Compound & System & Theory & Remark & Charge-state transition level (+1/0) referenced to the VBM [eV] & Charge-state transition level (+1/0) under the CBM [eV] \\
\hline
cubic Mg$_3$P$_2$ & substitutional Sc impurity at the Mg site (Sc$_\text{Mg}$) & HSE06 & further charges may be stable & 2.20 & 0.04 \\